Calculated properties

Formula & Symmetry & Functional & Magnetic moment [μB/atom] \\
\hline
Ca6Cd2As2S5 & R-3m & r2SCAN+rVV10 & 0.00 \\
Sr$_2$VInAl$_2$S$_8$ & #111 & vdW-DF & 0.14 \\